DFT results

Ge₄SSeTe₂ (space group R-3m, rhombohedral), at 1.5 GPa by DFT-r2SCAN -> lowest optical phonon frequency at Γ (imaginary shown as negative) -128.2 cm-1
cubic antiperovskite La₃AlN by r²SCAN+rVV10 -> unscreened plasma energy of the conduction electrons 3.37 eV, energy of the lowest-lying plasmon 11.43 eV, −ε1/ε2 at 633 nm 0.47, solar energy absorption of an opaque layer 45 %, fraction of daylight transmitted by a 10-nm-thick film 32 %, ⟨ε2^inter⟩ (800–2500 nm) 22
ScBC (space group P6₃/mmc, hexagonal), (0001) face by DFT-r2SCAN -> work function 3.8 eV
Ti3Ni4Al2 (space group P-3m1) by DFT-r2SCAN -> σ_abs/V for a small spherical nanoparticle in water at λ = 400–700 nm 11 μm²/μm³, σ_abs/V for a small spherical nanoparticle in water at λ = 700–1350 nm 5.4 μm²/μm³
Al (space group Fm-3m) by RPBE -> lattice parameter a 4.065 angstrom; vs observed: a = 4 Å (fcc, 298 K)
Cu₂MgO₄ (copper magnesium oxide) (space group I4₁/a, tetragonal), 2p core orbital of magnesium, reference: magnesium, in space group 194 by DFT-r2SCAN -> VBM-referenced binding energy (BE) 48.19 eV, core-level shift (CLS) -1.31 eV, initial-state BE shift -3.15 eV, final-state part of the XPS binding energy shift 1.84 eV
Cu2CoTi3S8 (space group R-3m) by DFT-r2SCAN -> formation energy per atom -1.1 eV per atom
La₂PtAg intermetallic (space group P4/mmm, tetragonal) by DFT-r2SCAN -> unscreened plasma energy of the conduction electrons 5.15 eV, lowest bare plasma energy over all polarisations 4.89 eV, energy of the lowest-lying plasmon 10.75 eV, solar energy absorption of an opaque layer 44 %, fraction of daylight transmitted by a 10-nm-thick film 29 %, hyperbolic spectral bandwidth Δ(ħω) 0.00 eV
α-ZnP₂ (space group P4₃2₁2, tetragonal), at 600 K by DFT-r2SCAN -> 50% thermal conductivity accumulation frequency 43 cm-1, 90% thermal conductivity accumulation frequency 85 cm-1
CsSrAsO₃ (space group P2₁3, cubic) by DFT-r2SCAN -> bulk elastic modulus 35 GPa
ScZrAu₂Ga₂ intermetallic (space group P-6m2, hexagonal), (0001) face, outermost layer Sc, subsurface Au and, on the other side, outermost layer Au, subsurface Ga by DFT-r2SCAN -> surface energy averaged over both terminations 1.31 J/m², mean tensile surface stress averaged over in-plane directions 0.2 N/m
ZnGeO₃ ilmenite, substitutional Sb on the Ge site, in the growth that favours it most by r²SCAN with HSE06 band edges (remark: further charges may be stable) -> charge-state +1 formation energy (EF at the VB maximum) -2.62 eV, charge-state -1 formation energy (EF at the VB maximum) 6.58 eV
Y₂CoZn intermetallic (space group P4/mmm, tetragonal) by DFT (LDA) -> density of states N(E) averaged over approximately EF ± 0.2 eV 0.824 states/eV per atom, average Fermi velocity 3.875 10⁵ m/s, largest local magnetic moment (spin contribution) 0.000 Bohr magnetons
ordered ScMg₀.₂₅Zn₀.₇₅ (space group R-3m, rhombohedral) by DFT-r2SCAN -> single-crystal elastic constant C11 147 GPa, single-crystal elastic constant C12 44.7 GPa, single-crystal elastic constant C13 26.1 GPa, single-crystal elastic constant C33 165 GPa, single-crystal elastic constant C44 35.6 GPa, single-crystal elastic constant C14 -17.1 GPa
HfRuIr₆ intermetallic (space group P4/mmm, tetragonal) by AM05 -> calculated E_gap 0.0 eV
CsPtHCl₆ (space group P1, triclinic) by r²SCAN+rVV10 shifted to the HSE06 gap -> index of refraction at 589 nm for light polarized 42° from the c-axis 1.97, n (λ = 589 nm, E at 32° to b) 2.00, real part of the refractive index at 589 nm with the electric field 43° off the a axis 2.07